Computed values

## Ba$_3$Zn$_2$Ge$_4$ [#12], (001) slab, 8.9 Å thick
PBEsol results
density of states within about 0.2 eV of the Fermi level: 0.514 states/eV per atom

## Ca$_2$CuP$_2$ [#12]
r2SCAN results
states at the Fermi level per eV per atom of its element (Ca 3d): 0.095
states at the Fermi level per eV per atom of its element (Cu 3d): 0.011
states at the Fermi level per eV per atom of its element (P 3p): 0.031

## TeSO$_5$ [#19]
r²SCAN+rVV10 results
net magnetic moment: 0.0 μB/atom

## Ba$_2$MgIn$_4$Sn$_3$ [#115]
r2SCAN results
plasma frequency: 4.12 eV
rms Fermi velocity: 7.93 ×10⁵ m/s
resistivity times mean free path: 24.7 ×10⁻¹⁶ Ω m²
lowest plasma frequency: 1.23 eV
highest plasma frequency: 4.97 eV
resistivity times mean free path along best axis: 17.3 ×10⁻¹⁶ Ω m²

## In$_6$P$_3$BiSb$_2$ [#156]
r2SCAN results
computed band gap: 0.0 eV

## Lu$_2$O$_3$(100)/trigonal GeO$_2$(10$\bar{1}$1) interface
r²SCAN+rVV10 results
shortest distance across: 1.70 Å

## Y3SbP2 [P-3m1]
r2SCAN results
band centre from the Fermi level (filled shells, P 3p): -2.60 eV

## Sr$_3$ZnPtO$_6$ [#167], O vacancy (VO)
r²SCAN with HSE06 band edges results
remark: further charges may be stable
emission width at 300 K (electron capture at charge +1): 0.59 eV

## HfV$_3$S$_3$Se$_5$ [#156]
rVV10 results
density: 5.390 g/cm³
mean distance to the nearest neighbour: 2.504 Å
lattice constant a: 3.496 Å
lattice constant c: 23.93 Å
mean distance from the V site to its 6 nearest neighbours: 2.501 Å

## BaCa$_2$PAs [#99]
PBEsol results
mean electronic relative permittivity: 6.574
long-wavelength refractive index (mean over directions): 2.564
birefringence (extraordinary less ordinary index): 0.009

## Bi$_2$ZnS$_4$ [#12]
r2SCAN results
nearest neighbours (Zn–S): 2.30 Å
nearest neighbours (Bi–S): 2.59 Å

## 2H-CuGaO2 [P63/mmc]
HSE06+BSE results
binding energy of the lowest direct exciton: 0.365 eV
refractive index at 589 nm with excitons: 2.491

## Na$_2$BeSiSe$_4$ [#5]
r2SCAN results
net magnetic moment: 0.0 μB/atom

## InPS$_4$ [#82], Mg substituting for In (MgIn)
DD-RSH-CAM results
transition level above valence band (+1/-1): 0.95 eV
transition level below conduction band (+1/-1): 3.23 eV

## Ti$_3$W$_2$Ru [#123]
SevenNet-0 (machine-learned potential) results
lowest optical phonon at the zone centre (negative if imaginary): 65.10 cm⁻¹

## Na2AgTlF6 [R3], -3% biaxial strain in the (11-20) plane, other dimensions held
LDA results
mean electron effective mass: 0.56 m_e